1. monoclinic Tl₃YAc₂Se₆ [#12]: r2SCAN+rVV10 yttrium electric field gradient (Vzz) 1.07 ×10²¹ V/m², asymmetry parameter of the electric field gradient at Y 0.40, actinium electric field gradient (Vzz) 10.4 ×10²¹ V/m², asymmetry parameter of the electric field gradient at Ac 0.20
2. orthorhombic Tl₂CuVS₄ [#70]: r2SCAN+rVV10 vanadium electric field gradient (Vzz) 0.61 ×10²¹ V/m², asymmetry parameter of the electric field gradient at V 0.74, size of the V NMR quadrupolar coupling CQ 0.768 MHz, frequency of the uppermost V NQR line 0.155 MHz, sulfur electric field gradient (Vzz) 3.92 ×10²¹ V/m², asymmetry parameter of the electric field gradient at S 0.05
3. tetragonal Rh₂CuInB [#123]: DFT-r2SCAN indium electric field gradient (Vzz) -8.06 ×10²¹ V/m², asymmetry parameter of the electric field gradient at In 0.00, size of the In NMR quadrupolar coupling CQ 150 MHz, frequency of the uppermost In NQR line 25.1 MHz, boron electric field gradient (Vzz) 0.73 ×10²¹ V/m², asymmetry parameter of the electric field gradient at B 0.00
4. tetragonal HfCoRh₄Zn₂ [#123]: DFT-r2SCAN hafnium electric field gradient (Vzz) 0.05 ×10²¹ V/m², asymmetry parameter of the electric field gradient at Hf 0.00, size of the Hf NMR quadrupolar coupling CQ 4.19 MHz, frequency of the uppermost Hf NQR line 0.897 MHz, cobalt electric field gradient (Vzz) 3.95 ×10²¹ V/m², asymmetry parameter of the electric field gradient at Co 0.00
5. trigonal Gd₂SnI₂ [#164]: r2SCAN+rVV10 iodine electric field gradient (Vzz) -2.17 ×10²¹ V/m², asymmetry parameter of the electric field gradient at I 0.00, size of the I NMR quadrupolar coupling CQ 36.1 MHz, frequency of the uppermost I NQR line 10.8 MHz
6. monoclinic Tl₃Mg₂PaSe₆ [#12]: r2SCAN+rVV10 magnesium electric field gradient (Vzz) 0.055 ×10²¹ V/m², asymmetry parameter of the electric field gradient at Mg 0.74, size of the Mg NMR quadrupolar coupling CQ 0.263 MHz, frequency of the uppermost Mg NQR line 0.073 MHz, protactinium electric field gradient (Vzz) 3.22 ×10²¹ V/m², asymmetry parameter of the electric field gradient at Pa 0.18
7. orthorhombic Hf₃TaN [#31]: DFT-r2SCAN tantalum electric field gradient (Vzz) -18.6 ×10²¹ V/m², asymmetry parameter of the electric field gradient at Ta 0.06, size of the Ta NMR quadrupolar coupling CQ 1424 MHz, frequency of the uppermost Ta NQR line 305 MHz, nitrogen electric field gradient (Vzz) -0.22 ×10²¹ V/m², asymmetry parameter of the electric field gradient at N 0.60
8. LiScOS [P21/c]: DFT-r2SCAN sulfur electric field gradient (Vzz) -1.52 ×10²¹ V/m², asymmetry parameter of the electric field gradient at S 0.81, size of the S NMR quadrupolar coupling CQ 2.54 MHz, frequency of the uppermost S NQR line 1.40 MHz